Computed values

We ran r2SCAN + SOC on holes in CuSiAsS in R3m (remark: The undoped crystal's own electrons and holes change the coefficient by 10 μV/K or more up to 10¹⁹ per cm³ at 600 K and up to 10²⁰ at 900 K, and the second set's often at heavier doping and lower temperature too. Those values, of which some even have their sign reversed, hang on the gap, and on giving electrons and holes the same relaxation time. r2SCAN usually makes a gap too narrow. HSE06 gives these bands a gap of 0.99 eV) and found that its Seebeck coefficient at 300 K (doping 1e+18 per cm³) is 533 μV/K, its Seebeck coefficient at 300 K (doping 1e+19 per cm³) is 338 μV/K, its Seebeck coefficient at 300 K (doping 1e+20 per cm³) is 155 μV/K and its Seebeck coefficient at 300 K (doping 1e+21 per cm³) is 41 μV/K. When conduction electrons in KLiSi$_{2}$O$_{5}$ in P2$_{1}$ is calculated with HSE06 + SOC, the Seebeck coefficient at 300 K (doping 1e+18 per cm³) is -405 μV/K, the Seebeck coefficient at 300 K (doping 1e+19 per cm³) is -214 μV/K and the Seebeck coefficient at 300 K (doping 1e+20 per cm³) is -69 μV/K. We ran HSE06 + SOC on p-type conduction in CuScHfSe$_{4}$ in Imma and found that its Seebeck coefficient at 300 K (doping 1e+18 per cm³) is 412 μV/K, its Seebeck coefficient at 300 K (doping 1e+19 per cm³) is 226 μV/K, its Seebeck coefficient at 300 K (doping 1e+20 per cm³) is 94 μV/K and its Seebeck coefficient at 300 K (doping 1e+21 per cm³) is 30 μV/K. We ran HSE06 + SOC on conduction electrons in antiperovskite Sr$_{3}$BiN and found that its Seebeck coefficient at 300 K (doping 1e+18 per cm³) is -394 μV/K, its Seebeck coefficient at 300 K (doping 1e+19 per cm³) is -207 μV/K and its Seebeck coefficient at 300 K (doping 1e+20 per cm³) is -76 μV/K.